DFT results

[DFT (r2SCAN)] CmFeC2 (Amm2): E_hull = 23 meV per atom, cohesive energy Ec = 6.07 eV per atom, total density of states (TDOS) at EF = 0.10 per eV per atom, unrenormalised electronic heat capacity coefficient = 0.29 ×10⁻⁴ k_B/K per atom, mass density = 10.4 g/cm³, total magnetization = 0.00 μB per formula unit
[r2SCAN+rVV10] Nb4MoSe10 (R3m): E_hull = 11 meV per atom, cohesive energy Ec = 4.95 eV per atom, total density of states (TDOS) at EF = 0.32 per eV per atom, unrenormalised electronic heat capacity coefficient = 11.1 mJ/(mol K²), mass density = 6.31 g/cm³
[DFT (r2SCAN)] LaPdAl2 (Cmcm): E_hull = 5 meV per atom, cohesive energy Ec = 4.58 eV per atom, total density of states (TDOS) at EF = 0.47 per eV per atom, unrenormalised electronic heat capacity coefficient = 4.44 mJ/(mol K²), mass density = 5.78 g/cm³
[DFT (r2SCAN)] LaMg9Ag2 (I41/amd): E_hull = 0.0 meV per atom, cohesive energy Ec = 2.24 eV per atom, total density of states (TDOS) at EF = 0.41 per eV per atom, unrenormalised electronic heat capacity coefficient = 11.6 mJ/(mol K²), mass density = 3.50 g/cm³